Computed values

| Formula | Space group | Theory | Highest phonon frequency [cm-1] | Highest longitudinal phonon frequency at gamma [cm-1] | Mean phonon frequency [cm-1] | Debye temperature of the mean phonon frequency [K] | Widest phonon gap [cm-1] | Zero point energy [meV/atom] |
|---|---|---|---|---|---|---|---|---|
| MgSiB₂O₆ | #148 | r2SCAN | 1457 | 1457 | 616 | 1182 | 251 | 114.6 |